Computed values

compound  symmetry  system  method  mean outward displacement of first-shell atoms from the defect site [angstrom]  maximum change in position of a host atom [angstrom]
LaYP2O8  I-4m2  neutral O vacancy (site 1 of 2), 36-atom cell  r2SCAN meta-GGA  -0.103  0.146
Ni5CoFe2  #47  neutral Ni vacancy (V_Ni) (site 4 of 4), calculated in a cell of 32 atoms  DFT (PBE)  -0.028  0.053
pilsenite (Bi4Te3)  R-3m  neutral Te vacancy (3-fold site), 28-atom cell  PBE+D3(BJ)  -0.203  0.216
ZnMgO2  #156  neutral O vacancy (V_O) (next to 4 Zn), calculated in a cell of 32 atoms  DFT (PBE)  -0.169  0.256
Cd3Zn3TeS2Se3  P31m  neutral Te-on-Se antisite, 36-atom cell  DFT (PBE)  0.128  0.158
Ga3Al3As5Sb  P3m1  neutral As vacancy (site 1 of 5), 36-atom cell  DFT (PBE)  -0.514  1.351
Hf3Ge3N8  #44  neutral antisite Ge on the Hf sublattice (Ge_Hf) (4-fold site), calculated in a cell of 28 atoms  DFT (PBE)  -0.080  0.110
2H-MoSSe  P63mc  neutral Se vacancy, under +1.5% of biaxial strain in the (0001) plane, 24-atom cell  PBE+D3(BJ)  -0.036  0.044
Si9C  #160  neutral Si vacancy (V_Si) (site 8 of 9), calculated in a cell of 40 atoms  DFT (PBEsol)  -0.277  0.343
Si5C3Ge2  C2  neutral C vacancy (site 1 of 2), 30-atom cell  DFT (PBEsol)  -0.180  1.245
GeSi5N8  #6  neutral Si vacancy (V_Si) (site 1 of 5), calculated in a cell of 28 atoms  DFT (PBEsol)  0.116  0.177
Al9Co7  #221  neutral Co vacancy (V_Co) (site 2 of 3), calculated in a cell of 32 atoms  DFT (PBEsol)  -0.049  0.079
Ga3InCd2O8  #166  neutral antisite Cd on the Ga sublattice (Cd_Ga), calculated in a cell of 28 atoms  DFT (PBE)  0.173  0.214
TaWSe4  #187  neutral Se vacancy (V_Se) (next to 3 W), calculated in a cell of 24 atoms  rev-vdW-DF2  -0.067  0.083
Al3B5N8  Cm  neutral B-on-Al antisite (site 2 of 3), 32-atom cell  r2SCAN meta-GGA  -0.146  0.164
Na2Cs2TeS  #99  neutral S vacancy (V_S), calculated in a cell of 24 atoms  DFT (PBE)  0.066  0.191
tetragonal perovskite barium titanium oxide  -  neutral Ti vacancy (V_Ti), calculated in a cell of 30 atoms  DFT (PBEsol)  0.179  0.297
HgZnCd4Mg2Te8  #44  neutral Cd vacancy (V_Cd), calculated in a cell of 32 atoms  DFT (PBE)  -0.171  0.284
HgCdSe2  #156  neutral Se vacancy (V_Se) (next to 1 Cd and 3 Hg), calculated in a cell of 36 atoms  DFT (PBE)  -0.102  1.753
rutile germanium oxide  -  neutral Ge vacancy (V_Ge), calculated in a cell of 24 atoms  DFT (PBE)  0.085  0.107
Ge3Br2I4  #164  neutral I vacancy (V_I) (site 1 of 2), calculated in a cell of 36 atoms  rev-vdW-DF2  -0.192  0.255
NbTa2C3  #164  neutral C vacancy (V_C) (next to 6 Ta), calculated in a cell of 24 atoms  r2SCAN meta-GGA  0.021  0.040
Al2GaInSb4  #25  neutral Sb vacancy (V_Sb) (next to 2 Al and 2 In), calculated in a cell of 32 atoms  DFT (PBEsol)  -0.293  0.719
TiWS2Te2  #187  neutral antisite S on the W sublattice (S_W), calculated in a cell of 24 atoms  PBE+D3(BJ)  0.153  0.287